Calculated properties

Calculations on TaZnAl [P4/nmm, tetragonal] (cell parameters taken from TaAuAl) with DFT-r2SCAN yield a basal-plane resistivity due to electron-phonon scattering at 300 K of 21.24 μΩ·cm, a phonon-limited electrical resistivity ρ_c at 300 K of 51.46 μΩ·cm, an e-ph coupling constant of 0.562 and an electronic mean free path ℓ at 300 K of 5.088 nm.

Calculations on AlMoO3 [R-3, rhombohedral] with r²SCAN+U yield a net magnetic moment μ of 0.0 μ_B/atom.